DFT results

ilmenite FeO3Ti
functional: revPBE+D3
total spin moment: 4.0 μB/formula unit

Au5CuSe3 (C2/m, #12)
functional: r2SCAN+rVV10
total spin moment: 0.00 μB/formula unit

Mn3TlC (Pm-3m)
functional: r2SCAN
total spin moment: 0.00 μB/formula unit

Mo4RuPd3 (P4mm)
functional: PBEsol
total spin moment: 0.00 μB/formula unit